Calculated properties

formula	functional	specific capacity Q at full Mg insertion [mAh/g]
1T-titanium diselenide	derived from the filling of voids (a learned potential's choice of filling)	233